1. YNbAs2Cl2 in P-6m2: optB88-vdW volume of the unit cell 135.6 Å³, number of formula units Z 1
2. crichtonite-type Ti₁₈Mn₃BaO₃₈: r²SCAN+U volume of the unit cell (hexagonal axes) 1980 Å³, number of formula units Z 3
3. orthorhombic In₂AlPdRh₂Zr₃ in Amm2: r²SCAN volume of the unit cell 333.1 Å³, number of formula units Z 2
4. hexagonal close-packed Al: SCAN volume of the unit cell (2 atoms) 32.83 Å³, volume per atom 16.42 Å³
5. orthorhombic NiLuSi₂ in Cmcm: r²SCAN volume of the unit cell (Z = 4) 246.6 Å³, volume per atom 15.41 Å³
6. monoclinic AlB₂N₃ in Cm: GGA-PBE volume of the unit cell 105.8 Å³, number of formula units Z 2
7. tetragonal Cu₃AgPd₂ in P4/mmm: GGA-PBEsol volume of the unit cell (6 atoms) 79.84 Å³
8. wurtzite BAs in P63mc: HSE volume of the unit cell (Z = 2) 54.28 Å³